Q: What does r2SCAN+U give for NiAs2O6 [#162]?
A: The conventional cell volume is 87.84 Å³, the number of atoms in the cell is 9 and the volume per atom is 9.760 Å³.

Q: What does DFT-PBEsol give for Ag2Si4BiAs5 [#1]?
A: The volume of the unit cell (Z = 1) is 280.5 Å³.

Q: What does SevenNet-0 (machine-learned potential) give for Sc2InN3 [P-3m1]?
A: The cell volume is 142.6 Å³ and the number of atoms in the cell is 12.

Task: estimate the PET-OMat-S (machine-learned potential) result for CoAl6 [#69].
Answer: cell volume V 421.5 Å³ and number of atoms in the cell 28

Task: estimate the r2SCAN+rVV10 result for Bi6WO12 [R-3].
Answer: unit-cell volume (hexagonal axes) 866.4 Å³ and number of atoms in the cell 57

Task: estimate the DFT-PBE result for Hf3TiSi2Ge2 [Fmmm].
Answer: volume of the conventional unit cell 569.1 Å³ and number of formula units Z 4

Task: estimate the PBE+D3(BJ) result for In2Ga2SSe3 [#156].
Answer: volume of the unit cell 208.3 Å³ and number of atoms in the cell 8

Q: What does DFT-r2SCAN give for Zr3Tl2B4 [#164]?
A: The cell volume V (9 atoms) is 134.4 Å³ and the volume per atom is 14.93 Å³.

Q: What does DFT (LDA) give for cristobalite-type boron arsenate?
A: The unit cell volume (Z = 2) is 134.0 Å³ and the volume per atom is 11.17 Å³.

Q: What does r2SCAN+rVV10 give for Tl2Ag2GeTe4 [#42]?
A: The unit cell volume (Z = 4) is 1066 Å³ and the volume per atom is 29.61 Å³.

Q: What does DFT-r2SCAN give for Rb2K2BeAs2 [#166]?
A: The unit cell volume (hexagonal axes) is 769.0 Å³ and the number of formula units Z is 3.

Task: estimate the DFT-r2SCAN result for NiPd3Pt4 [#12].
Answer: unit-cell volume 235.0 Å³ and number of formula units Z 2

Task: estimate the r2SCAN+rVV10 result for rubidium(I) oxide [#14].
Answer: conventional cell volume (Z = 4) 298.4 Å³

Task: estimate the DFT-r2SCAN result for MgZnCd2STe3 [#6].
Answer: unit cell volume 243.2 Å³ and number of formula units Z 1

Task: estimate the vdW-DF2 result for rock-salt BaO [Fm-3m].
Answer: unit cell volume 182.1 Å³, number of formula units Z 4 and volume per atom 22.76 Å³

Task: estimate the DFT-PBEsol result for La8SeO3 [#8].
Answer: unit-cell volume 639.4 Å³ and number of atoms in the cell 24

Q: What does optB88-vdW give for lanthanum oxide bromide [#129]?
A: The unit cell volume (6 atoms) is 128.9 Å³ and the volume per atom is 21.49 Å³.

Task: estimate the MACE-MPA-0 (machine-learned potential) result for LaYTa2O8 [#3].
Answer: volume of the unit cell 161.3 Å³ and number of atoms in the cell 12

Q: What does DFT-PBE give for Hf2SiNb2N5 [Immm]?
A: The unit cell volume is 214.5 Å³, the number of atoms in the cell is 20 and the volume per atom is 10.73 Å³.

Task: estimate the SevenNet-l3i5 (machine-learned potential) result for ScAl6BSb8 [#156].
Answer: unit cell volume 466.6 Å³ and number of atoms in the cell 16

Q: What does DFT-PBE give for RbLiBe2Cl6 [#1]?
A: The unit cell volume is 248.7 Å³ and the number of atoms in the cell is 10.

Q: What does MACE-MPA-0 (machine-learned potential) give for MnPd2 [#62]?
A: The conventional cell volume is 184.1 Å³ and the number of formula units Z is 4.

Task: estimate the DFT-r2SCAN result for DyCuW2O8 [#2].
Answer: unit-cell volume (Z = 1) 154.0 Å³ and volume per atom 12.83 Å³

Q: What does DFT-PBEsol give for LaIr2Si2 [P4/nmm]?
A: The conventional cell volume (Z = 2) is 173.0 Å³ and the volume per atom is 17.30 Å³.